Crystal  Space group  Theory  Result
orthorhombic O4PbTi  #65  PET-MAD-S 1.6 (machine-learned potential)  unit-cell volume 145.9 Å³; number of atoms in the cell 12; volume per atom 12.16 Å³
cubic IrK2O6Th  #225  r²SCAN  cell volume V 595.6 Å³; number of atoms in the cell 40; volume per atom 14.89 Å³
monoclinic As2C3Sc8  #12  r²SCAN  cell volume V (Z = 2) 501.8 Å³
tetragonal HfMg  #129  GGA-PBEsol  unit cell volume (4 atoms) 87.83 Å³; volume per atom 21.96 Å³